DFT results

Formula  Symmetry  Method  Remark  Result
SbI (antimony monoiodide)  P63/mmc  DFT-LDA  -  cell volume 115.9 Å³; number of formula units Z 2; volume per atom 28.99 Å³
C3MoTaTi  C2  r2SCAN meta-GGA  -  cell volume (12 atoms) 126.6 Å³; volume per atom 10.55 Å³
SiC (carborundum)  R-3m  GGA-PBE  -  cell volume (hexagonal axes) 133.1 Å³; number of formula units Z 6
Hf3Pt2Se10  C2/m  r²SCAN+D3(BJ)  -  cell volume 726.4 Å³; number of formula units Z 2
As2Cs3F13Mn2  C2/m  r²SCAN+U  -  cell volume 670.0 Å³; number of atoms in the cell 40
Hf4Se5S3  Pm  r²SCAN+D3(BJ)  -  cell volume 294.6 Å³; number of formula units Z 1
HfZn3Zr2  I4/mmm  PET-OMAD-S (machine-learned potential)  -  cell volume 424.2 Å³; number of formula units Z 4
diamond cubic Si  Fd-3m  GGA-PBE  -  cell volume (8 atoms) 163.5 Å³
GdO (gadolinium(II) oxide)  P63/mmc  r²SCAN+rVV10  -  cell volume 58.68 Å³; number of atoms in the cell 4
KAlF4 (potassium aluminium tetrafluoride)  P2/c  r2SCAN meta-GGA  -  cell volume (Z = 2) 172.9 Å³; volume per atom 14.41 Å³
K2Li2SrP2  R-3m  GGA-PBEsol  -  cell volume (hexagonal axes, Z = 3) 616.2 Å³
Ni2Ta3  I4/mmm  r2SCAN meta-GGA  -  cell volume (10 atoms) 150.6 Å³
Heusler CuRh2Sn  Fm-3m  r2SCAN meta-GGA  -  cell volume 233.3 Å³; number of atoms in the cell 16; volume per atom 14.58 Å³
NaCl-type stannous selenide  -  r2SCAN meta-GGA  -  cell volume (Z = 4) 218.2 Å³
HgTl2ClF  I-4m2  r2SCAN meta-GGA  -  cell volume (10 atoms) 304.9 Å³
Be4Ga2Ge3N10Si  P21  r²SCANh  -  cell volume 374.8 Å³; number of atoms in the cell 40
hemimorphite (Zn4Si2O7(OH)2·H2O)  -  r²SCAN+rVV10  -  cell volume (Z = 2) 454.8 Å³; volume per atom 11.37 Å³
Bi2S6SbSc  P1  r2SCAN meta-GGA  -  cell volume 529.4 Å³; number of atoms in the cell 20
Au2HfTi  P4mm  PET-MAD-S 1.6 (machine-learned potential)  -  cell volume 72.53 Å³; number of formula units Z 1
P2Sr2Zn  Ibam  r2SCAN meta-GGA  -  cell volume (Z = 4) 501.4 Å³; volume per atom 25.07 Å³
Ag2In3  C2/m  PET-OMat-S (machine-learned potential)  doubtful: it relaxed to a cell whose proportions differ from the given one's by over 8%  cell volume 229.2 Å³; number of atoms in the cell 10; volume per atom 22.92 Å³
Co3FeSc2  R-3m  GGA-PBEsol  -  cell volume (hexagonal axes) 234.8 Å³; number of atoms in the cell 18; volume per atom 13.04 Å³
TaMoPt4  Pmmm  r2SCAN meta-GGA  -  cell volume 92.68 Å³; number of atoms in the cell 6
MnFe2Co  P3m1  SevenNet-0 (machine-learned potential)  -  cell volume 42.93 Å³; number of formula units Z 1; volume per atom 10.73 Å³